First-principles data

r²SCAN gives YNi4In [Cmmm] an E_f of -0.31 eV atom⁻¹.
r²SCAN gives LiPmGeO4 [Pbcn] an electron band mass of 0.49 m₀.
HSE gives the Ta 4f7/2 level in TaW7 [Im-3m] an electron binding energy with the Fermi level taken as zero of 22.03 eV.
r²SCAN+rVV10 gives TlYMgCl6 [P-31c] an average partial charge on thallium by Bader partitioning of 0.80 e, an average partial charge on yttrium by Bader partitioning of 2.18 e, an average partial charge on magnesium by Bader partitioning of 1.74 e and an average partial charge on chlorine by Bader partitioning of -0.79 e.
HSE gives ScAlV2O6 [P1] a largest sphere-integrated V moment magnitude of 1.54 Bohr magnetons.
HSE06 with spin–orbit coupling predicts that the gallium antimonide/Hg0.4375Mg0.5625Se0.8125Te0.1875 interface on a (110) GaSb substrate has an Ev(GaSb) - Ev(Hg0.4375Mg0.5625Se0.8125Te0.1875) of 1.292 eV, a computed energy gap of GaSb of 0.593 eV and a computed energy gap of Hg0.4375Mg0.5625Se0.8125Te0.1875 of 1.411 eV.
HSE06 with spin–orbit coupling gives free carriers (electrons) in KCuHfS3 [Cmcm] an absolute Seebeck coefficient S(T = 900 K) at doping level N = 1e+18 cm⁻³ of -707 μV K⁻¹, an absolute Seebeck coefficient S(T = 900 K) at doping level N = 1e+19 cm⁻³ of -509 μV K⁻¹, an absolute Seebeck coefficient S(T = 900 K) at doping level N = 1e+20 cm⁻³ of -312 μV K⁻¹ and an absolute Seebeck coefficient S(T = 900 K) at doping level N = 1e+21 cm⁻³ of -118 μV K⁻¹.
r²SCAN predicts that KTlV2O6 [C2/c] has a Vzz(V) of -3.99 ×10²¹ V/m², a η of the EFG at V of 0.81, an absolute value of eQV_zz/h at the vanadium nucleus of 5.02 MHz and a highest nuclear quadrupole resonance frequency of vanadium of 1.00 MHz.
HSE gives Ta3W(PO4)6 [R3] a computed direct gap Eg^dir of 1.46 eV.
r²SCAN predicts that La2CuSiN [P21/m] has an avg. Im ε_inter for λ from 800 to 2500 nm of 15.
HSE gives TlAgZn2As2Se6 [I222] a computed direct gap Eg^dir of 2.09 eV.
r²SCAN with independent particles and HSE06's gap, at long wavelengths predicts that Cd3Al2Ge3O12 [Ia-3d] (gap: HSE06, wavelength: 589, thickness: 500) has a long-wavelength refractive index (IPA) of 1.86 and an independent-particle birefringence Δn in the long-wavelength limit of 0.000. When it is measured, the refractive index is 1.908 (at 589 nm).
r²SCAN+rVV10 with HSE06 band edges gives N on the O site in Te4O9 [R-3] (18f site at (0.03, 0.77, 0.55), in equilibrium with the host's decomposition products) (remark: further charges may be stable) a midgap formation energy of 4.39 eV.
r²SCAN gives Zr6AuIn [P4/mmm] an unscreened intraband plasma energy of 3.43 eV, a lowest unscreened intraband plasma energy over electric-field directions of 3.15 eV, a first (lowest) plasmon energy of 15.78 eV, a plasmonic figure of merit −ε′/ε″ at 633 nm of 0.57, a solar absorptance of an opaque sample of 36 % and a VLT (10 nm film) of 25 %.
r²SCAN with spin–orbit coupling predicts that Cu3NbSeS3 [R3m] has an intrinsic S at 900 K of 86 μV K⁻¹.
r²SCAN predicts that Sn2SiGe3 [P3m1] has an E_f of 0.09 eV atom⁻¹.
r²SCAN+rVV10 predicts that C13H14Cl2N4OZn [P2/c] has a second-order elastic constant C44 of 5.8 GPa, a second-order elastic constant C55 of 10.6 GPa, a second-order elastic constant C66 of 4.8 GPa, a second-order elastic constant C15 of -5.3 GPa, a second-order elastic constant C25 of 3.5 GPa and a second-order elastic constant C35 of 0.9 GPa.
r²SCAN with spin–orbit coupling predicts that p-type transport in paradamite (Zn2(AsO4)(OH)) has a maximum S²σ/τ at 300 K of 16 ×10¹⁰ W/(m K² s), a maximum S²σ/τ at 600 K of 22 ×10¹⁰ W/(m K² s) and a maximum S²σ/τ at 900 K of 24 ×10¹⁰ W/(m K² s).
r²SCAN predicts that In2GaAs2Sb [Cm] has a lowest optical phonon frequency at Γ (imaginary shown as negative) of 47.89 cm⁻¹, an average lattice thermal conductivity at 300 K of 12.31 W/m-K and an isotropic average of the lattice thermal conductivity tensor at 300 K in the absence of isotopic disorder of 12.37 W/m-K.
HSE predicts that MnB2GeO6 [R-3] (spins alternating (10-10) planes) has a V/N of 9.2 Å³ per atom.
r²SCAN gives Sc2TiPt3 [Immm] a magnetic moment of 0.00 μB/atom.
GGA-PBEsol gives LaAuGa [Imm2] a V/N of 22.3 Å³ per atom.
HISS predicts that the (100) facet of Au3CuIn [Pmmn] (8.3-Å-thick slab) has a computed E_gap of 0.00 eV.
r²SCAN+rVV10 shifted to the HSE06 gap gives CsAgTcBr6 [P312] a real part of the refractive index at 589 nm with the electric field perpendicular to c of 2.37 and a real part of the refractive index for E ∥ c at 589 nm of 2.04.
r²SCAN predicts that TaPt [Amm2] has a lowest optical phonon frequency at Γ (imaginary shown as negative) of 76.59 cm⁻¹.
HSE predicts that Na2NbBr6 [R-3] has a computed direct gap Eg^dir of 1.52 eV.
r²SCAN+rVV10 shifted to the HSE06 gap predicts that CeBr2Cl [Cmcm] has a lowest photon energy with direct absorption coefficient α_dir ≥ 1 μm⁻¹ of 4.25 eV, a computed absorption onset relative to the band gap of 0.04 eV, a lowest photon energy with direct absorption coefficient α_dir ≥ 10 μm⁻¹ of 6.50 eV, an absorption coefficient at 589 nm from direct transitions of 0.00 per μm and a theoretical maximum power conversion efficiency of a 0.5 μm thick solar cell from direct absorption of 0.0 %.
r²SCAN with spin–orbit coupling predicts that Co4Pt5 [I4/mmm] has a MAE density of 4.90 MJ/m³, a magnetocrystalline energy of 0.93 meV per magnetic atom, an anisotropy field Ba of 14 T, a magnetic hardness parameter √(K/(μ₀M_s²)) of 2.73, a theoretical (BH)_max of 164 kJ/m³ and a spin magnetization of 0.91 T.
RPA+ on r²SCAN's orbitals gives Ga diffusing interstitially in bixbyite indium oxide (q=+3) (remark: this method missed its lab check) a three-dimensional diffusion barrier of 1.07 eV.
r²SCAN shifted to the HSE06 gap gives BaLa2F8 [C2/m] a 589 nm refractive index for polarization 26° off the c-axis of 1.55, a n(589 nm) at 15° from the a axis of 1.56 and a RI at 589 nm (along b) of 1.57.
r²SCAN+U predicts that CsK2WF6 [P21/c] has a Vzz(Cs) of -13.4 ×10²¹ V/m², a η of the EFG at Cs of 0.43, an absolute value of eQV_zz/h at the cesium nucleus of 1.12 MHz, a highest nuclear quadrupole resonance frequency of cesium of 0.234 MHz, a Vzz(K) of -1.86 ×10²¹ V/m² and a η of the EFG at K of 0.78.
r²SCAN gives Cu5AuZn4 [P4/mmm] a dip position in the reflection spectrum of 430 nm and a reflectance at the dip of 42 %.